Simulation summary

Formula  Space group  Theory  Remark  Result
Ba3RhO6  C2/m  r2SCAN  has imaginary modes; without LO-TO splitting  maximum zone-center phonon frequency (no LO-TO splitting) 675 cm-1
FeCoPt intermetallic  P6₃/mmc, no. 194  r2SCAN  -  real part of the relative permittivity at 633 nm 0.68; imaginary dielectric function ε_2(633 nm) 37